DFT results

r²SCAN and r²SCAN+rVV10 predicts that SnZnMgSe4 in No. 82 has an ordinary index of refraction no (E ⊥ c) of 2.464 and an index of refraction for c-polarized light of 2.560. r²SCAN+rVV10 gives MgDyRbTe3 in No. 63 a me* of 0.49 m_e. r2SCAN predicts that CuSi2P3 in Cc has an elastic constant C46 of -16.6 GPa. r²SCAN+rVV10 predicts that a Nb2AlC (10-10) [P63/mmc]/BaSiF6 (11-20) [R-3m] stack has a shortest interfacial contact distance of 2.18 Å and an interface dipole of 0.916 eV. r2SCAN gives CuCo6Y12 in No. 204 a mean atoms-in-molecules (AIM) charge on Y of 1.20 e, a mean atoms-in-molecules (AIM) charge on Co of -1.82 e and a mean atoms-in-molecules (AIM) charge on Cu of -2.02 e. r²SCAN+rVV10 predicts that ScKS2 in No. 166 has a smallest principal value of the conduction-band effective mass tensor of 0.63 m_e, a heaviest principal electron mass of 1.03 m_e, an energy separation to the next conduction band at the CBM of 1.75 eV, a minimum interband spacing to the next-higher band over near-edge electron states of 1.59 eV, a magnitude of the exchange splitting of the conduction band edge of 0.00 eV and a mh* along the lightest direction of 0.51 m_e. HSE06 predicts that the (010) surface plane of CuRh5Y6 in No. 65 (slab thickness = 14.3 Å) has a WF of 3.4 eV. r2SCAN predicts that ZnInGaSeS3 in P1 (remark: signs depend on the cell's orientation) has a r13 of -0.39 pm/V, a r32 of 0.28 pm/V, a r23 of 0.26 pm/V, a r42 of 0.25 pm/V, a r11 of 0.24 pm/V and a r12 of -0.20 pm/V. DD-RSH-CAM predicts that Ga5Al3N8 in R3m has a theoretical minimum direct energy gap of 4.106 eV. r2SCAN gives ZnNi2Y5 in No. 140 an electron population outside the atomic regions per formula unit of 0.07. r2SCAN predicts that Fe2KSe3 in No. 63 has a potassium phonon band centre of 68 1/cm, an iron phonon band centre of 205 1/cm and a selenium phonon band centre of 133 1/cm. PBEsol gives Mg2Zn2SnHg3Te8 in C2 an E_f of -0.3 eV atom⁻¹. r2SCAN predicts that Zr2Sb in No. 62 has a Re(ε) at 633 nm of 2.2 and an imaginary part of the dielectric function at 633 nm of 18. r2SCAN predicts that CuRhYGe2 in No. 119 has a 4d orbital population per Y atom (occupied states) of 2.1, a band center ε_4d − EF of occupied Y states of -2.62 eV, a 4d orbital population per Rh atom (occupied states) of 8.5, a band center ε_4d − EF of occupied Rh states of -2.72 eV, a 3d orbital population per Cu atom (occupied states) of 9.7 and a band center ε_3d − EF of occupied Cu states of -3.50 eV. r²SCAN+rVV10 gives AuAgSr2Sb2 in No. 187 an absorption cross section per particle volume (C_abs/V) for a small sphere immersed in water, 400 to 700 nm of 11 μm²/μm³ and an absorption cross section per particle volume (C_abs/V) for a small sphere immersed in water, 700 to 1350 nm of 1.5 μm²/μm³. r²SCAN+rVV10 with HSE06 band edges gives Ni (111) [Fm-3m] on a LaCuOSe (101) [P4/nmm] substrate (remark: this method failed a lab check: a barrier's change between two metals on one substrate) an electron injection barrier of 1.48 eV and a hole injection barrier of 1.15 eV. r²SCAN+rVV10 gives BiSbO3 in No. 58 a conduction-band effective mass along c of 0.51 m_e, an electron mass parallel to the a-axis of 0.69 m_e and a b-axis electron effective mass of 0.99 m_e. r2SCAN gives Ir7Ca4As6 in No. 229 (remark: metallic, and in good metals electrons carry most of the heat) a K/μ of 1.89, a longitudinal speed of sound of 4.71 km s⁻¹, a vt of 2.62 km s⁻¹, an average acoustic velocity of 2.92 km s⁻¹, a Debye characteristic temperature of 337 K and a κL,min of 0.83 W/m-K. MEAM (force field) predicts that Ni7V in No. 187 has an elastic constant C44 of 75.96 GPa, a Poisson's ratio from the Hill-averaged bulk and shear moduli of 0.299, a speed of sound (longitudinal, polycrystalline) of 5.974 km s⁻¹, an aggregate shear-wave velocity VS of 3.201 km s⁻¹ and a Debye temperature derived from elastic moduli of 470.8 K. r2SCAN gives TaY3N4 in No. 65 a 4d-projected local density of states at the Fermi level per eV per yttrium atom of 0.24, a 5d-projected local density of states at the Fermi level per eV per tantalum atom of 0.57 and a 2p-projected local density of states at the Fermi level per eV per nitrogen atom of 0.083. r2SCAN predicts that P_Ga in InGaZnO4 glass (site average) (remark: the same calculation in HSE06 failed its lab check; a learned potential made the glass; only 1 of 6 sites gave a value) has a (+2/+1) thermodynamic transition level above the valence band edge of 1.87 eV and a (+1/0) thermodynamic transition level above the valence band edge of 1.83 eV. r²SCAN with HSE06 band edges gives V_S in Cd2MgS3 in No. 44 (4d position, fractional coordinates 0, 0.16, 0.24) a ZPL energy for electron capture by the +1 charge state of 1.77 eV, a mean phonon energy Eph for capture of an electron by the +1 charge state of 12 meV and a classical barrier for nonradiative electron capture in the +1 charge state of 0.05 eV. r2SCAN gives Ga4Pd2NiCa in No. 166 an unscreened Drude plasma frequency ħω_p of 5.55 eV, a lowest of the three principal unscreened plasma energies of 3.04 eV, a lowest plasmon excitation energy of 13.95 eV, a plasmonic figure of merit −ε′/ε″ at 633 nm of 0.27, a solar absorptance αs (opaque) of 38 % and a visible light transmittance of a 10 nm film of 34 %. r²SCAN+rVV10 predicts that InAsSe glass (atomic ratio In:As:Se = 18:22:60) (remark: a learned potential made the glass; this method failed its lab check; its conductivities tend to be low) has a thermal conductivity at 600 K from Allen-Feldman theory of 0.172 W/m-K. r²SCAN+rVV10 gives ZnGdFrS3 in No. 63 an unsigned on-site spin magnetic moment (Gd, w/ SOC) of 6.93 μ_B. r²SCAN+rVV10 gives the (10-1) surface plane of Ga3ReN20O56 in No. 1 (remark: perhaps lowered by a distortion) an E_surf of 0.2 J m⁻². r²SCAN + spin-orbit coupling predicts that holes in InSnSbSe in R3m (remark: The undoped crystal's own electrons and holes change the coefficient by 10 μV/K or more up to 10²⁰ per cm³ at 300 K, up to 10²⁰ at 600 K and up to 10²¹ at 900 K, and the second set's often at heavier doping and lower temperature too. Those values hang on the overlap, and on giving electrons and holes the same relaxation time. r2SCAN can close a real gap. HSE06 gives these bands no gap) has a thermopower at 300 K for a doping level of 1e+18 cm⁻³ of 23 μV/K, a thermopower at 300 K for a doping level of 1e+19 cm⁻³ of 24 μV/K, a thermopower at 300 K for a doping level of 1e+20 cm⁻³ of 27 μV/K and a thermopower at 300 K for a doping level of 1e+21 cm⁻³ of 21 μV/K. TM gives In2CuNiPd in No. 156 (remark: doubtful: it includes the strain energy of another functional's geometry) an E_f of -0.2 eV atom⁻¹. OFR2 predicts that Hf3Ba2O8 in No. 12 (remark: doubtful) has a harmonic average of the effective mass of holes over crystal directions of 2.805 m_e. r2SCAN gives a substitutionally disordered alloy of TiCrAlC in No. 194 an average volume per atom of 12 Å^3/atom. r²SCAN+U gives Co4Y3Ca9O24 in No. 1 a compression modulus of 114 GPa. r²SCAN+U predicts that CuAg6F8 in No. 12 has an average volume of silver atoms by Bader partitioning of 17.9 Å3, an average volume of copper atoms by Bader partitioning of 8.8 Å3 and an average volume of fluorine atoms by Bader partitioning of 12.1 Å3.